Calculated properties

Calculations on RbK2Mg3H9 (R-3m) with r2SCAN yield a Mg–H nearest-neighbor distance of 1.96 Å, a Rb–H nearest-neighbor distance of 2.93 Å and a K–H nearest-neighbor distance of 2.94 Å.
With r2SCAN, we obtain for NbRhPd$_{2}$ (I4/mmm) a Nb–Rh nearest-neighbor distance of 2.72 Å and a Pd–Pd nearest-neighbor distance of 2.72 Å.
With r²SCAN+rVV10, we obtain for C$_{10}$H$_{6}$O$_{4}$ (Fdd2) a C–H nearest-neighbor distance of 1.08 Å and a C–O nearest-neighbor distance of 1.23 Å.
With r2SCAN, we obtain for Pt$_{2}$Si$_{3}$ (P6$_{3}$/mmc) a Pt–Si nearest-neighbor distance of 2.42 Å.
Calculations on CaRhRuO$_{6}$ (P$\bar{3}$1c) with r2SCAN yield a Ru–O nearest-neighbor distance of 1.92 Å, a Rh–O nearest-neighbor distance of 1.95 Å and a Ca–O nearest-neighbor distance of 2.39 Å.
With r²SCAN+rVV10, we obtain for RbAgCu$_{2}$Cl$_{4}$ (I222) a Cu–Cl nearest-neighbor distance of 2.13 Å, an Ag–Cl nearest-neighbor distance of 2.61 Å and a Rb–Cl nearest-neighbor distance of 3.28 Å.
Calculations on Rb$_{2}$ScTe$_{3}$O$_{12}$ (R$\bar{3}$m) with r2SCAN yield a Te–O nearest-neighbor distance of 1.86 Å, a Sc–O nearest-neighbor distance of 2.08 Å and a Rb–O nearest-neighbor distance of 3.10 Å.
Calculations on ordered In$_{1.5}$Ga$_{0.5}$Br$_{3}$ (Cmc2$_{1}$) with r²SCAN+rVV10 yield a Ga–Br nearest-neighbor distance of 2.32 Å and an In–Br nearest-neighbor distance of 2.95 Å.
Calculations on C8H16N2O6S (C2/c) with r²SCAN+rVV10 yield a H–O nearest-neighbor distance of 0.98 Å, a H–N nearest-neighbor distance of 1.04 Å, a C–H nearest-neighbor distance of 1.08 Å, a C–O nearest-neighbor distance of 1.26 Å, a C–C nearest-neighbor distance of 1.38 Å and a C–S nearest-neighbor distance of 1.72 Å.
With r2SCAN, we obtain for BaLa$_{4}$Al$_{5}$ (P4/mmm) a La–Al nearest-neighbor distance of 3.25 Å and a Ba–Al nearest-neighbor distance of 3.60 Å.
Calculations on Rb$_{2}$RhS$_{2}$ (Immm) with r²SCAN+rVV10 yield a Rh–S nearest-neighbor distance of 2.35 Å and a Rb–S nearest-neighbor distance of 3.35 Å.
With r2SCAN, we obtain for ScTa2Ru2 (Cmcm) a Ta–Ru nearest-neighbor distance of 2.69 Å and a Sc–Ru nearest-neighbor distance of 2.76 Å.
Calculations on Ba$_{2}$Cu$_{5}$Al$_{5}$ (Amm2) with r2SCAN yield a Cu–Al nearest-neighbor distance of 2.51 Å, a Ba–Cu nearest-neighbor distance of 3.30 Å and a Ba–Al nearest-neighbor distance of 3.32 Å.
With r2SCAN, we obtain for VRhPdAu (P4mm) a V–Rh nearest-neighbor distance of 2.53 Å, a V–Pd nearest-neighbor distance of 2.70 Å and an Au–Au nearest-neighbor distance of 2.79 Å.
With r2SCAN, we obtain for Ca$_{2}$Cu$_{3}$Ge (P6$_{3}$/mmc) a Cu–Ge nearest-neighbor distance of 2.62 Å and a Ca–Cu nearest-neighbor distance of 3.02 Å.
With r2SCAN, we obtain for La$_{2}$W$_{3}$Si$_{4}$ (P2$_{1}$/c) a W–Si nearest-neighbor distance of 2.53 Å and a La–Si nearest-neighbor distance of 2.92 Å.
With r2SCAN, we obtain for Zr$_{4}$Al$_{2}$CN (P$\bar{3}$m1) a Zr–N nearest-neighbor distance of 2.27 Å, a Zr–C nearest-neighbor distance of 2.29 Å and a Zr–Al nearest-neighbor distance of 3.00 Å.
Calculations on PtInGa$_{3}$ (P2$_{1}$/m) with r2SCAN yield a Pt–Ga nearest-neighbor distance of 2.51 Å, a Ga–Ga nearest-neighbor distance of 2.56 Å and a Pt–In nearest-neighbor distance of 2.84 Å.
With r²SCAN+rVV10, we obtain for Ca$_{3}$DyBi$_{3}$ (Cc) a Dy–Bi nearest-neighbor distance of 3.12 Å and a Ca–Bi nearest-neighbor distance of 3.17 Å.
With r²SCAN+rVV10, we obtain for VS$_{2}$Br$_{2}$ (P$\bar{1}$) a S–S nearest-neighbor distance of 1.99 Å, a V–S nearest-neighbor distance of 2.40 Å and a V–Br nearest-neighbor distance of 2.62 Å.
With r2SCAN, we obtain for HfZnGa (P6$_{3}$/mmc) a Zn–Ga nearest-neighbor distance of 2.46 Å and a Hf–Zn nearest-neighbor distance of 2.92 Å.
With r²SCAN+rVV10, we obtain for BaIn3Bi2 (C2/m) an In–In nearest-neighbor distance of 2.91 Å, an In–Bi nearest-neighbor distance of 3.03 Å and a Ba–In nearest-neighbor distance of 3.56 Å.
Calculations on Sr$_{2}$PdAs$_{2}$ (C2/m) with r²SCAN+rVV10 yield a Pd–As nearest-neighbor distance of 2.45 Å and a Sr–As nearest-neighbor distance of 3.16 Å.
With r2SCAN, we obtain for Li4AmAs2 (R-3m) a Li–As nearest-neighbor distance of 2.52 Å and an Am–As nearest-neighbor distance of 3.19 Å.
Calculations on KSnS3 (P-1) with r²SCAN+rVV10 yield a S–S nearest-neighbor distance of 2.09 Å, a Sn–S nearest-neighbor distance of 2.42 Å and a K–S nearest-neighbor distance of 3.19 Å.
With r2SCAN, we obtain for CaCu$_{4}$Ag (F$\bar{4}$3m) a Cu–Cu nearest-neighbor distance of 2.49 Å, a Cu–Ag nearest-neighbor distance of 2.94 Å and a Ca–Cu nearest-neighbor distance of 2.95 Å.
With r2SCAN, we obtain for CaEuAu$_{2}$Ge$_{2}$ (Imm2) an Au–Ge nearest-neighbor distance of 2.66 Å, a Ca–Ge nearest-neighbor distance of 3.08 Å and a Eu–Au nearest-neighbor distance of 3.10 Å.
Calculations on Tm$_{3}$Co$_{11}$B$_{4}$ (P6/mmm) with r2SCAN yield a Co–B nearest-neighbor distance of 2.03 Å, a Co–Co nearest-neighbor distance of 2.40 Å and a Tm–Co nearest-neighbor distance of 2.86 Å.
Calculations on Mg$_{2}$Ir$_{2}$Zn$_{3}$ (C2/m) with r2SCAN yield an Ir–Zn nearest-neighbor distance of 2.58 Å, a Zn–Zn nearest-neighbor distance of 2.58 Å and a Mg–Ir nearest-neighbor distance of 2.73 Å.
Calculations on BaIrTeO$_{6}$ (P312) with r2SCAN yield a Te–O nearest-neighbor distance of 1.96 Å, an Ir–O nearest-neighbor distance of 2.01 Å and a Ba–O nearest-neighbor distance of 2.69 Å.
With r2SCAN, we obtain for PbTiS$_{2}$ (R$\bar{3}$m) a Ti–S nearest-neighbor distance of 2.44 Å and a Pb–S nearest-neighbor distance of 2.93 Å.
Calculations on Cs2CO3 (P63/mmc) with r2SCAN yield a C–O nearest-neighbor distance of 1.29 Å and a Cs–O nearest-neighbor distance of 3.00 Å.